{"formula": "Cd4Te3Se", "sg": "Pmm2", "case": "Se on the Cd site, 1a site (0, 0, 0), most favorable growth conditions for the defect", "xc": "r2SCAN+rVV10 with HSE06 band edges", "remark": "further charges may be stable", "midgap formation energy [eV]": 1.70}
{"formula": "In2Te2S", "sg": "I41md", "case": "holes", "xc": "HSE06+SOC", "highest power factor normalised by the relaxation time at 300 K [×10¹⁰ W/(m K² s)]": 21, "highest power factor normalised by the relaxation time at 600 K [×10¹⁰ W/(m K² s)]": 51, "highest power factor normalised by the relaxation time at 900 K [×10¹⁰ W/(m K² s)]": 71}
{"formula": "SnGe", "sg": "R-3m", "case": "at 0.5 gigapascals", "xc": "MS0", "density of states within about 0.2 eV of the Fermi energy [states/eV per atom]": 0.151, "mean carrier speed at the Fermi energy [10⁵ m/s]": 5.244}
{"formula": "BaH2SiP4O14", "sg": "P-1", "case": "at T = 300 K", "xc": "r²SCAN", "median free path ℓ of the phonons that carry heat [nm]": 6.3, "median heat-carrier speed [km s⁻¹]": 2.4, "median heat-carrier lifetime [ps]": 3.0}